Calculated properties

r2SCAN+U gives Zn₃MnF₈ [Cm] an isochoric heat capacity (50 K) of 62 J/(mol K), an isochoric heat capacity (100 K) of 143 J/(mol K), an isochoric heat capacity (200 K) of 228 J/(mol K), an isochoric heat capacity (298 K) of 260 J/(mol K), an isochoric heat capacity (600 K) of 288 J/(mol K) and an isochoric heat capacity (1000 K) of 295 J/(mol K).
DFT (r2SCAN) predicts that HfNi₄Zn₈ [I4/mmm] has an energy above hull of 26 meV/atom, a cohesive energy of 3.07 eV/atom, a states at Fermi level of 0.49 per eV per atom, an unenhanced Sommerfeld coefficient of 14.8 mJ/(mol K²), a density of 9.06 g/cm³ and a formation energy with spin-orbit coupling of -0.245 eV/atom.
r2SCAN+rVV10 gives TiSe₅ [Cmcm] an energy above hull of 4 meV/atom, a cohesive energy of 3.72 eV/atom, a states at Fermi level of 0.008 per eV per atom, an unenhanced Sommerfeld coefficient of 0.108 mJ/(mol K²) and a density of 5.03 g/cm³.
DFT (r2SCAN) predicts that Sc3Ni7Ga2 [R-3m] has an energy above hull of 34 meV/atom, a cohesive energy of 4.70 eV/atom, a states at Fermi level of 0.69 per eV per atom, an unenhanced Sommerfeld coefficient of 19.4 mJ/(mol K²) and a density of 6.99 g/cm³.
DFT (r2SCAN) gives Ca₂PtO₄ [Pbam] an isochoric heat capacity (50 K) of 16.1 J/(mol K), an isochoric heat capacity (100 K) of 49.7 J/(mol K), an isochoric heat capacity (200 K) of 106.4 J/(mol K), an isochoric heat capacity (298 K) of 135.8 J/(mol K), an isochoric heat capacity (600 K) of 163.1 J/(mol K) and an isochoric heat capacity (1000 K) of 170.1 J/(mol K).
DFT (r2SCAN) gives Sc₂Co₅InB₂ [P4/mbm] an energy above hull of 10 meV/atom, a cohesive energy of 5.03 eV/atom, a states at Fermi level of 0.31 per eV per atom, an unenhanced Sommerfeld coefficient of 7.2 mJ/(mol K²) and a density of 7.32 g/cm³.
PBEsol+DMFT predicts that CuAgIrBr₆ [R3] has an electronic heat capacity coefficient γ of 28.440 mJ/(mol K²).
PBEsol+DMFT predicts that ordered Ta₀.₇₅Nb₀.₂₅W [Cmmm] has an electronic heat capacity coefficient γ of 3.462 mJ/(mol K²).
r2SCAN+rVV10 gives La₄AuTeSe₂ [P2/m] an energy above hull of 45 meV/atom, a cohesive energy of 5.35 eV/atom, a states at Fermi level of 0.76 per eV per atom, an unenhanced Sommerfeld coefficient of 14.32 mJ/(mol K²), a density of 7.17 g/cm³ and a formation energy with spin-orbit coupling of -1.778 eV/atom.
PBEsol+DMFT gives TiTe₂ [P6₃mc] an electronic heat capacity coefficient γ of 4.659 mJ/(mol K²).
PBEsol+DMFT predicts that PdGaTe4 [P-1] has an electronic heat capacity coefficient γ of 7.728 mJ/(mol K²).
r2SCAN+rVV10 predicts that Ta₅S₈ [C2/m] has an energy above hull of 35 meV/atom, a cohesive energy of 6.32 eV/atom, a states at Fermi level of 0.19 per eV per atom, an unenhanced Sommerfeld coefficient of 5.9 mJ/(mol K²), a density of 8.26 g/cm³ and a formation energy with spin-orbit coupling of -1.219 eV/atom.
DFT (r2SCAN) predicts that La₂Fe₅B₄ [C2/m] has an energy above hull of 98 meV/atom, a cohesive energy of 5.27 eV/atom, a states at Fermi level of 0.46 per eV per atom, an unenhanced Sommerfeld coefficient of 11.9 mJ/(mol K²) and a density of 6.80 g/cm³.
DFT (r2SCAN) predicts that BaMg₁₃ [Fm3̄c] has an energy above hull of 0.0 meV/atom, a cohesive energy of 1.78 eV/atom, a states at Fermi level of 0.29 per eV per atom, an unenhanced Sommerfeld coefficient of 9.5 mJ/(mol K²) and a density of 2.06 g/cm³.
DFT (r2SCAN) gives NbVGaC [P63mc] an energy above hull of 30 meV/atom, a cohesive energy of 5.95 eV/atom, a states at Fermi level of 0.55 per eV per atom, an unenhanced Sommerfeld coefficient of 5.20 mJ/(mol K²) and a density of 7.12 g/cm³.
r2SCAN+rVV10 gives Sn6Se5S [C2/m] an energy above hull of 54 meV/atom, a cohesive energy of 3.55 eV/atom, a states at Fermi level of 0.002 per eV per atom, an unenhanced Sommerfeld coefficient of 0.06 mJ/(mol K²), a density of 5.98 g/cm³ and a formation energy with spin-orbit coupling of -0.422 eV/atom.
DFT (r2SCAN) gives Np2C3 [I-43d] an energy above hull of 0.0 meV/atom, a cohesive energy of 6.62 eV/atom, a states at Fermi level of 0.42 per eV per atom, an unenhanced Sommerfeld coefficient of 5.00 mJ/(mol K²), a density of 12.14 g/cm³ and a formation energy with spin-orbit coupling of -0.301 eV/atom. Measurements on it find a density of 12.785 g/cm³ (X-ray).
DFT (r2SCAN) gives Ba4Ag2O [I4/mmm] an energy above hull of 61 meV/atom, a cohesive energy of 3.28 eV/atom, a states at Fermi level of 0.75 per eV per atom, an unenhanced Sommerfeld coefficient of 12.39 mJ/(mol K²) and a density of 5.25 g/cm³.
DFT (r2SCAN) predicts that Cr₂NiB₂ [P4/mbm] has an energy above hull of 17 meV/atom, a cohesive energy of 5.14 eV/atom, a states at Fermi level of 0.69 per eV per atom, an unenhanced Sommerfeld coefficient of 8.10 mJ/(mol K²) and a density of 6.82 g/cm³.
DFT (r2SCAN) predicts that BaCa2LaAg4 [R-3m] has an energy above hull of 38 meV/atom, a cohesive energy of 2.96 eV/atom, a states at Fermi level of 0.61 per eV per atom, an unenhanced Sommerfeld coefficient of 11.52 mJ/(mol K²) and a density of 5.80 g/cm³.
r2SCAN+U predicts that Na₂Ni(SeO₄)₂·2H₂O [P1̄] has a vibrational entropy (50 K) of 25 J/(mol K), a vibrational entropy (100 K) of 93 J/(mol K), a vibrational entropy (200 K) of 226 J/(mol K), a vibrational entropy (298 K) of 336 J/(mol K), a vibrational entropy (600 K) of 580 J/(mol K) and a vibrational entropy (1000 K) of 788 J/(mol K).
DFT (r2SCAN) gives Sc₃Ge₅ [Fdd2] an energy above hull of 61 meV/atom, a cohesive energy of 4.54 eV/atom, a states at Fermi level of 0.34 per eV per atom, an unenhanced Sommerfeld coefficient of 6.40 mJ/(mol K²) and a density of 5.53 g/cm³.
DFT (r2SCAN) predicts that Sc₃Cu₆Ga₅ [Immm] has an energy above hull of 3 meV/atom, a cohesive energy of 3.97 eV/atom, a states at Fermi level of 0.48 per eV per atom, an unenhanced Sommerfeld coefficient of 15.8 mJ/(mol K²) and a density of 6.79 g/cm³.
r2SCAN+rVV10 predicts that KLaSiSe₄ [P2₁] has an isochoric heat capacity (50 K) of 72.8 J/(mol K), an isochoric heat capacity (100 K) of 121.1 J/(mol K), an isochoric heat capacity (200 K) of 152.6 J/(mol K), an isochoric heat capacity (298 K) of 163.1 J/(mol K), an isochoric heat capacity (600 K) of 171.5 J/(mol K) and an isochoric heat capacity (1000 K) of 173.6 J/(mol K).
r2SCAN+rVV10 predicts that Mn2CrTiTe6 [R3] has an energy above hull of 57 meV/atom, a cohesive energy of 3.60 eV/atom, a states at Fermi level of 0.35 per eV per atom, an unenhanced Sommerfeld coefficient of 8.3 mJ/(mol K²), a density of 6.23 g/cm³ and a formation energy with spin-orbit coupling of -0.536 eV/atom.
DFT (r2SCAN) predicts that BaZnGaAl₂ [I4mm] has an energy above hull of 0.0 meV/atom, a cohesive energy of 3.08 eV/atom, a states at Fermi level of 0.37 per eV per atom, an unenhanced Sommerfeld coefficient of 4.40 mJ/(mol K²) and a density of 4.88 g/cm³.
PET-OMAD-S (machine-learned potential) predicts that NiSc [Pm3̄m] has a mean linear thermal expansion coefficient at 300 K of 13.22 10⁻⁶/K, a mean Grüneisen parameter at 300 K of 1.704, a heat capacity at constant pressure at 300 K of 48.16 J/(mol K) and an entropy at 298.15 K of 68.26 J/(mol K).
r2SCAN+rVV10 gives La₂InBi₄ [P4̄m2] an energy above hull of 14 meV/atom, a cohesive energy of 3.79 eV/atom, a states at Fermi level of 0.26 per eV per atom, an unenhanced Sommerfeld coefficient of 4.27 mJ/(mol K²), a density of 8.91 g/cm³ and a formation energy with spin-orbit coupling of -0.736 eV/atom.
DFT (r2SCAN) gives Ti₆Pd₅Pt [Cmmm] an energy above hull of 26 meV/atom, a cohesive energy of 5.15 eV/atom, a states at Fermi level of 0.78 per eV per atom, an unenhanced Sommerfeld coefficient of 22.2 mJ/(mol K²), a density of 9.10 g/cm³ and a formation energy with spin-orbit coupling of -0.623 eV/atom.
DFT (r2SCAN) gives α-Sr₃(PO₄)₂ [R3̄m] a vibrational entropy (50 K) of 22 J/(mol K), a vibrational entropy (100 K) of 78 J/(mol K), a vibrational entropy (200 K) of 183 J/(mol K), a vibrational entropy (298 K) of 266 J/(mol K), a vibrational entropy (600 K) of 448 J/(mol K) and a vibrational entropy (1000 K) of 601 J/(mol K). When it is measured, the standard entropy is 70 cal/(mol K).
DFT (r2SCAN) predicts that ZrTi₃Zn [P1̄] has an energy above hull of 74 meV/atom, a cohesive energy of 4.30 eV/atom, a states at Fermi level of 1.07 per eV per atom, an unenhanced Sommerfeld coefficient of 12.60 mJ/(mol K²) and a density of 5.60 g/cm³.
r2SCAN+rVV10 predicts that Cd₄BeSe₅ [I4̄] has an isochoric heat capacity (50 K) of 96 J/(mol K), an isochoric heat capacity (100 K) of 168 J/(mol K), an isochoric heat capacity (200 K) of 217 J/(mol K), an isochoric heat capacity (298 K) of 233 J/(mol K), an isochoric heat capacity (600 K) of 245 J/(mol K) and an isochoric heat capacity (1000 K) of 248 J/(mol K).